Zr₄SbC₂As (P-6m2) / GGA-PBEsol / shear modulus (Hill average): 80.84 GPa / Young's modulus (Hill average): 206.9 GPa / elastic constant C11: 227.6 GPa / elastic constant C12: 114.3 GPa / elastic constant C13: 115.1 GPa / elastic constant C33: 269.7 GPa
RbCa₂Cl₅ (Immm), at 3 gigapascals / r²SCAN+D3(BJ) / static dielectric constant: 6
Ca₄ZnFe₃Si₈O₂₄ (P2) / r²SCAN+U / formation energy: -2.9 eV per atom
C₆H₆CuN₂O₄ (C2/c) / r²SCAN+rVV10 / gap slope with pressure: 13.0 meV/GPa / calculated gap slope with log volume: -0.37 eV / calculated least direct gap slope with log volume: -0.41 eV / log moment slope with log volume: -0.05 / hydrostatic bulk modulus: 28.6 GPa
CdGeP₂ chalcopyrite / B3LYP / formation energy: -0.2 eV per atom [experiment: formation enthalpy = -97.2 kJ/mol]
Ca₂Pd₄Sn₃As (P-4m2) / r²SCAN / interband ε2 (3 eV): 5.5 / interband ε2 (5 eV): 7.2
NaFe₂I₈ (C2/m) / r²SCAN+U+rVV10 / states at Fermi level with spin-orbit coupling: 0.37 per eV per atom
Y₄Pt₃ (R-3) / r²SCAN / mean Bader basin volume (Y): 15.9 Å³ / mean Bader basin volume (Pt): 33.4 Å³
Li₄MnGeO₆ (C2), temperature: 300, mass of: Ge, mass: 207.2 / Boltzmann equation in the hybrid HSE06, with Ge's mass set to 207.2 / mean width of the phonons, as a share of their frequency, at 300 K by the Boltzmann equation in HSE06, with one element's mass changed: 3.55 % / share of the lattice thermal conductivity that is tunnelling between modes at 300 K by the Boltzmann equation in HSE06, with one element's mass changed: 9.65 % / share of the heat-carrying phonons' scattering that is by four-phonon collisions at 300 K by the Boltzmann equation in HSE06, with one element's mass changed: 9.2 % / free path beyond which half of the heat is carried at 300 K by the Boltzmann equation in HSE06, with one element's mass changed: 36.5 nm
Cu₂HgSiTe₄ (I-4), temperature: 300 / r²SCAN / lattice thermal conductivity along c at 300 K by the Boltzmann equation in r2SCAN: 1.62 W/(m K)
TiTaO4 (P2/c), (001) surface, 10.0 Å film / r²SCAN / surface electron affinity: 3.6 eV
Pnma CaTiO₃(010) deposited on I4₁/amd In₂S₃(001) / r²SCAN+rVV10 / work of separation: 1.11 J/m² / shortest distance across: 2.20 Å / interface dipole: -2.47 eV
SrGa₂S₄ (Fddd) / HSE / electronic permittivity: 4.66
Mg4Sc3Si8O24 (P2) / HSE / sizes of the largest moments within atomic spheres (Sc): 0.33 μB
alpha-oxygen (O), at 1.5 gigapascals / r²SCAN+D3(BJ) / lowest optical phonon at the zone centre (negative if imaginary): 26.52 cm⁻¹
C₉H₁₀N₄O (P-1) / r²SCAN+rVV10 / bulk modulus: 15 GPa
Fm-3m Ir₂P(100) deposited on P-6m2 MoP(0001) / r²SCAN+rVV10 / work of separation: 6.21 J/m² / shortest distance across: 2.54 Å / contact potential: 1.11 eV
NaLiPuCl5 (C2/c) / HSE / calculated least direct gap: 3.52 eV
SrPd₃Be₂ (P6/mmm) / r²SCAN / colour CIELAB (L*): 82 / colour CIELAB (a*): -2 / colour CIELAB (b*): 1 / colour CIELAB (C*): 2
Cd₃Ga₂Te₆ (C2) / r²SCAN+rVV10 / volume: 33 Å³ per atom
SrCoGa₆ (P4/mmm) / r²SCAN / calculated band gap: 0.0 eV
GaB5P6 (P31m) / r²SCAN / hole mass (harmonic mean over directions): 0.321 m_e / highest zone-centre vibration of the computed cell: 799.3 cm⁻¹ / energy of mixing from GaP and BP in the P63mc structure: 106.9 meV/atom
CsO (Cmce), (110) slab, 13.3 Å thick layer / DFT-LDA / surface ionization energy: 1.8 eV
mullite-type Al₅O₆(BO₃), Vac(O)×, O-rich growth, Wyckoff site 8b at x = 0.24, y = 0.19, z = 0.48 / r²SCAN / unrelaxed formation energy: 7.17 eV / change of net moment: 0.0 μB
Pt₂AuB (R3m) / r²SCAN / interband ε2 (3 eV): 9.9 / interband ε2 (5 eV): 8.6
AlVMoO₇ (Pnma) / r²SCAN / electrons per atom (filled shells, Al 3p): 0.6 / band centre from the valence band top (filled shells, Al 3p): -4.37 eV / electrons per atom (filled shells, V 3d): 2.9 / band centre from the valence band top (filled shells, V 3d): -3.17 eV / electrons per atom (filled shells, Mo 4d): 3.4 / band centre from the valence band top (filled shells, Mo 4d): -3.87 eV
Pd₅In (P-62m) / HISS / calculated band gap: 0.0 eV
Sr₂Fe₂(PO₄)₃F₂ (P-1) / r²SCAN+U shifted to the HSE06 gap / refractive index at long wavelengths: 2.75 / electronic permittivity: 7.55 / refractive index at 589 nm: 1.43 / birefringence at long wavelengths: 1.406 / birefringence at 589 nm: 0.639 / onset of direct absorption at 1 per μm: 0.75 eV
LaOSe (Cmce), evaluated at temperature T = 600 K / r²SCAN / frequency below which heat is carried (50%): 59 cm-1 / frequency below which heat is carried (90%): 320 cm-1
InGa₇O₁₂ (P-1), N(O), 2i position, fractional coordinates 0.46, 0.19, 0.97 / r²SCAN with HSE06 band edges / emission width at 300 K (electron capture at charge 0): 0.66 eV
CdVO₃ (Pnma) / r²SCAN+U / nearest neighbours (V–O): 1.67 Å / nearest neighbours (Cd–O): 2.21 Å
CuSiSbS (R3m) / GGA-PBEsol / lowest optical phonon at the zone centre (negative if imaginary): 56.19 cm⁻¹ / onset of strong absorption (10 per μm): 1.568 eV / reflectance at 589 nm: 40.42 % / refractive index at 589 nm: 4.210 / extinction coefficient at 589 nm: 1.059 / refractive index at 193 nm: 1.641